Calculated properties

With r²SCAN+rVV10, we obtain for monoclinic RbInP₂Se₇ (C2, no. 5) a hole mass (at 4° from [101]) of 0.50 m_e, a hole mass (along b) of 0.53 m_e and a hole mass (at 22° from [10−1]) of 9.4 m_e.
With SCAN, we obtain for cubic MgTiFe₄ (F4̄3m, no. 216) (remark: doubtful) a calculated band gap of 0.00 eV.
With r2SCAN, we obtain for monoclinic Ag₈In₂Ga (C2/m, no. 12) a permittivity at 633 nm (ε1) of -17 and a permittivity at 633 nm (ε2) of 13.
With PBEsol, we obtain for AlGaBi2V4O16 (P1) a calculated band gap of 1.74 eV.